rock-salt NaBr (space group Fm-3m) by PBE+D4 → cell volume (8 atoms) 209.8 Å³, volume per atom 26.23 Å³
La3Sb2Te (space group Immm) by DFT (PBEsol) → cell volume V 399.4 Å³, number of formula units Z 2
Cu3AsTe2Se2 (space group C2) by HSE06 hybrid DFT → unit cell volume 384.9 Å³, number of atoms in the cell 16, volume per atom 24.06 Å³
SnAl2MgO6 (space group P-3m1) by rev-vdW-DF2 → unit-cell volume 113.2 Å³, number of atoms in the cell 10
HfAuNaO3 (space group Pmma) by r2SCAN meta-GGA → volume of the unit cell (12 atoms) 178.0 Å³, volume per atom 14.83 Å³
AlInN2 (space group Pna21) by DFT (PBE) → volume of the conventional unit cell (16 atoms) 208.5 Å³
Rb6O2Se (space group P31m) by r2SCAN+rVV10 → conventional cell volume 271.4 Å³, number of formula units Z 1, volume per atom 30.16 Å³
CsCl-type FeTi by DFT (PBEsol) → unit-cell volume 24.70 Å³, number of atoms in the cell 2
In2GaPAs2 (space group I-4m2) by DFT-LDA → unit cell volume (Z = 2) 295.8 Å³
TaCa5Sb3O15 (space group P3m1) by r2SCAN meta-GGA → unit-cell volume 305.1 Å³, number of formula units Z 1
TiZnCO (space group R3m) by DFT (PBE) → cell volume V (hexagonal axes) 154.3 Å³, number of formula units Z 3, volume per atom 12.86 Å³
ZnCd4S4Se (space group R3m) by r2SCAN meta-GGA → unit cell volume (hexagonal axes, 30 atoms) 745.2 Å³, volume per atom 24.84 Å³
MoWGe4 (space group Cmmm) by DFT (PBEsol) → cell volume V (12 atoms) 178.5 Å³, volume per atom 14.87 Å³
NpRb2I6 (space group R-3) by r2SCAN+rVV10 → volume of the unit cell (hexagonal axes, 27 atoms) 1198 Å³, volume per atom 44.36 Å³
Li2SbAsO6 (space group R3) by SCAN → unit cell volume (hexagonal axes) 309.8 Å³, number of formula units Z 3, volume per atom 10.33 Å³
Ti2MgCN2 (space group P-3m1) by DFT (PBEsol) → volume of the unit cell (Z = 1) 58.56 Å³, volume per atom 9.760 Å³